A vacancy on the Sr sublattice in Sr$_{2}$TeF$_{2}$ (I4/mmm, tetragonal) was studied in r²SCAN with HSE06 band edges (remark: further charges may be stable), where its transition level above valence band (-1/-2) equals 0.82 eV and its transition level below conduction band (-1/-2) equals 2.30 eV. La on Sr's site in Sr4SeS3 (C2/m) (site 4i at 0.13 0 0.38) was studied in r²SCAN+rVV10 with HSE06 band edges, where its transition level above valence band (+1/0) equals 3.22 eV and its transition level below conduction band (+1/0) equals 0.05 eV. Within HSE06 hybrid DFT, an O interstitial in fluorite CeO$_{2}$ is found to have a transition level above valence band (+3/+2) of 0.41 eV, a transition level below conduction band (+3/+2) of 3.10 eV, a transition level above valence band (+2/0) of 1.30 eV, a transition level below conduction band (+2/0) of 2.21 eV, a transition level above valence band (0/-2) of 2.54 eV and a transition level below conduction band (0/-2) of 0.97 eV. Mg at the Na position in NASICON-type NaSn$_{2}$(PO$_{4}$)$_{3}$ (R$\bar{3}$c, rhombohedral) was studied in HSE06 hybrid DFT, where its transition level above valence band (+1/-1) equals 4.05 eV and its transition level below conduction band (+1/-1) equals 1.31 eV. C at the Si position adjacent to N at the O position in low quartz (SiO$_{2}$) was studied in PBE0 (remark: C_Si–N_O(+2) has rearranged away from the named sites; the host may rearrange around C_Si–N_O(+1)), where its transition level above valence band (+2/+1) equals 1.26 eV. Within DD-RSH-CAM, a vacancy on the Na sublattice in NaLaGa$_{4}$S$_{8}$ (Fddd, orthorhombic) (remark: further charges may be stable) is found to have a transition level above valence band (+1/0) of 0.53 eV, a transition level below conduction band (+1/0) of 3.30 eV, a transition level above valence band (0/-1) of 0.56 eV and a transition level below conduction band (0/-1) of 3.28 eV. Within r²SCAN+rVV10 with HSE06 band edges, a Cs-on-Na antisite defect in CsNaTe (P4/nmm, tetragonal) is found to have a transition level above valence band (+1/0) of 0.18 eV and a transition level below conduction band (+1/0) of 2.72 eV. Si at the Ga position in BaInGaF$_{6}$ (P3m1, trigonal) was studied in HSE06 hybrid DFT, where its transition level above valence band (+1/0) equals 3.98 eV, its transition level below conduction band (+1/0) equals 0.84 eV, its transition level above valence band (0/-1) equals 4.02 eV and its transition level below conduction band (0/-1) equals 0.79 eV. S on N's site in MgCN2 (R-3m) was studied in r²SCAN with HSE06 band edges, where its transition level above valence band (-2/-3) equals 5.05 eV and its transition level below conduction band (-2/-3) equals 0.03 eV. Within r2SCAN meta-GGA, a Cl interstitial defect in amorphous HfO$_{2}$ (mean over sites) (remark: the same calculation in HSE06 failed its lab check; a learned potential made the glass) is found to have a transition level above valence band (+1/0) of 1.11 eV, a transition level above valence band (0/-1) of 0.50 eV and a transition level above valence band (+1/-1) of 0.80 eV. A vacancy on the S sublattice in α-La$_{2}$S$_{3}$ (site 4c at 0.37 0.25 0.57) was studied in HSE06 hybrid DFT (remark: further charges may be stable), where its transition level above valence band (+2/+1) equals 1.65 eV, its transition level below conduction band (+2/+1) equals 0.08 eV, its transition level above valence band (+1/0) equals 1.71 eV and its transition level below conduction band (+1/0) equals 0.02 eV. Within r²SCAN with HSE06 band edges, interstitial F in NaAgZnF4 (Imma) (remark: Its formation energy is below zero at every Fermi level, so either the crystal takes up this defect in bulk, or a competing phase that would limit it isn't listed) is found to have a transition level above valence band (0/-1) of 2.62 eV and a transition level below conduction band (0/-1) of 1.16 eV. Within HSE06 hybrid DFT, a S-on-Zn antisite defect in ordered Mg$_{0.25}$Zn$_{0.75}$S (P$\bar{4}$3m, cubic) is found to have a transition level above valence band (+2/+1) of 0.12 eV, a transition level below conduction band (+2/+1) of 3.45 eV, a transition level above valence band (+1/0) of 0.81 eV, a transition level below conduction band (+1/0) of 2.76 eV, a transition level above valence band (0/-1) of 2.15 eV and a transition level below conduction band (0/-1) of 1.42 eV. A vacancy on the Zn sublattice in ZnIn$_{2}$Se$_{2}$S$_{2}$ (P1, triclinic) was studied in HSE06 hybrid DFT (remark: further charges may be stable), where its transition level above valence band (+2/0) equals 0.28 eV, its transition level below conduction band (+2/0) equals 1.90 eV, its transition level above valence band (0/-1) equals 0.96 eV, its transition level below conduction band (0/-1) equals 1.23 eV, its transition level above valence band (-1/-2) equals 1.21 eV and its transition level below conduction band (-1/-2) equals 0.97 eV. Sb vacancy in SnSb2Te4 (R-3m) was studied in HSE06 hybrid DFT, where its transition level above valence band (0/-1) equals 0.00 eV, its transition level below conduction band (0/-1) equals 0.46 eV, its transition level above valence band (-1/-2) equals 0.00 eV, its transition level below conduction band (-1/-2) equals 0.46 eV, its transition level above valence band (-2/-3) equals 0.00 eV and its transition level below conduction band (-2/-3) equals 0.46 eV. B at the Ga position adjacent to a Be interstitial defect in α-GaN was studied in r2SCAN meta-GGA, where its transition level above valence band (+2/0) equals 2.28 eV. Be at the B position in BPS$_{4}$ (I222, orthorhombic) was studied in DD-RSH-CAM (remark: further charges may be stable), where its transition level above valence band (0/-1) equals 1.03 eV and its transition level below conduction band (0/-1) equals 2.92 eV. A substitutional C atom adjacent to a Fe interstitial defect in diamond cubic Si was studied in HSE06 hybrid DFT, where its transition level above valence band (+1/0) equals 0.83 eV and its transition level below conduction band (+1/0) equals 0.32 eV. Al on Ti's site in MgAl2TiO6 (R3) was studied in r²SCAN with HSE06 band edges, where its transition level above valence band (0/-1) equals 1.41 eV and its transition level below conduction band (0/-1) equals 3.83 eV. Within HSE06 hybrid DFT, a H interstitial defect in LaCuTeS (P2$_{1}$/c, monoclinic) (remark: further charges may be stable) is found to have a transition level above valence band (+1/-1) of 0.54 eV and a transition level below conduction band (+1/-1) of 0.53 eV. C on O's site in Si5O(PO4)6 (R-3) (site 18f at 0.08 0.87 0.14) was studied in r²SCAN with HSE06 band edges, where its transition level above valence band (+2/0) equals 2.61 eV, its transition level below conduction band (+2/0) equals 5.23 eV, its transition level above valence band (0/-1) equals 4.63 eV, its transition level below conduction band (0/-1) equals 3.22 eV, its transition level above valence band (-1/-2) equals 4.63 eV and its transition level below conduction band (-1/-2) equals 3.21 eV. Within DD-RSH-CAM, interstitial Ti in Ca2Ti3O8 (C2/m) is found to have a transition level above valence band (+4/+3) of 3.90 eV and a transition level below conduction band (+4/+3) of 1.95 eV. Within HSE06 hybrid DFT, Li at the Zn position in SrZn$_{2}$As$_{2}$ (P$\bar{3}$m1, trigonal) is found to have a transition level above valence band (0/-1) of 0.01 eV and a transition level below conduction band (0/-1) of 1.13 eV. A S-on-Cd antisite defect in ordered CdSe$_{0.5}$S$_{0.5}$ (P$\bar{4}$m2, tetragonal) was studied in r²SCAN+rVV10 with HSE06 band edges, where its transition level above valence band (+2/+1) equals 0.06 eV, its transition level below conduction band (+2/+1) equals 1.71 eV, its transition level above valence band (+1/0) equals 0.46 eV, its transition level below conduction band (+1/0) equals 1.30 eV, its transition level above valence band (0/-1) equals 1.43 eV and its transition level below conduction band (0/-1) equals 0.33 eV.